{"compound": "Pt2GaGeSe8", "space_group": "C2/m", "method": "r2SCAN+D4", "volume [Å3/atom]": 23}
{"compound": "TiTcPtAl", "space_group": "F-43m", "method": "HSE", "calculated electronic band gap [eV]": 0.7}